| Compound | Symmetry | Functional | Remark | Formation energy [eV per atom] |
|---|---|---|---|---|
| ZrVCu | Imma | optB88-vdW | doubtful: it includes the strain energy of another functional's geometry | -0.01 |
| Ba2In3PdPt4 | P-4m2 | r2SCAN | - | -0.69 |
| AuLaS2 | P2_1/m | PBEsol | - | -1.31 |
| BaCa2Zn | Cmcm | r2SCAN | - | -0.09 |
| Ca2NiTeO6 | P21/c | r2SCAN+U | - | -2.24 |
| BC2Mo2Sc2 | P1 | PBEsol | - | -0.40 |
| Cd31S8Se24Te | Cm | HSEsol | - | -0.68 |
| C14H12N2Se4 | P-1 | HSE06+D3(BJ) | doubtful: it includes the strain energy of another functional's geometry | 0.09 |
| PdAu2In | P4/mmm | PET-OMat-S (machine-learned potential) | - | -0.29 |
| Br6CaCs2Sr | Fm-3m | r2SCAN+rVV10 | - | -2.26 |
| In3N | Imm2 | LDA | - | 0.12 |
| inverse perovskite LiSrH3 | Pm-3m | PET-OMat-S+D3(BJ) (machine-learned potential) | - | -0.62 |